First-principles data

palmierite-type Ba3O8V2 was studied in AMSET without the carriers' screening of phonons (r²SCAN's bands fitted to HSE06's, with spin-orbit coupling), where its share of polar phonons in the pure crystal's scattering of electrons at 900 K equals 100 %, its ratio of the best axis's peak power factor with electrons at 900 K by AMSET to the worst axis's at that doping equals 1.3, its peak power factor with electrons at 900 K by AMSET along the best axis equals 1.0 μW/(cm K²), its conductivity with 10¹⁹ electrons per cm³ at 900 K by AMSET equals 0.00 S/cm and its mobility with 10¹⁹ electrons per cm³ at 900 K by AMSET equals 0.0 cm²/(V s).